DFT results

| crystal | space group | theory | result |
|---|---|---|---|
| Li4ZnP2 | R3m | DFT (PBEsol) | fraction of the positive thermal expansion canceled by negative-Grüneisen modes at 300 K (PBEsol) 0.0 %; PBEsol product Bα_L² of the 0 K bulk modulus and the squared mean linear expansivity at 300 K 36.6 J/(m³ K²) |
| Cs2NaIrF6 | Fm-3m | DFT (PBEsol) | fraction of the positive thermal expansion canceled by negative-Grüneisen modes at 300 K (PBEsol) 0.0 % |
| Tl3BiTe3 | R3c | DFT (PBEsol) | fraction of the positive thermal expansion canceled by negative-Grüneisen modes at 300 K (PBEsol) 0.0 %; adiabatic temperature rise per unit pressure at 300 K (PBEsol) 17.6 K/GPa |
| CsLiBrCl | P4/nmm | DFT (PBEsol) | fraction of the positive thermal expansion canceled by negative-Grüneisen modes at 300 K (PBEsol) 0.0 %; adiabatic temperature rise per unit pressure at 300 K (PBEsol) 35.4 K/GPa |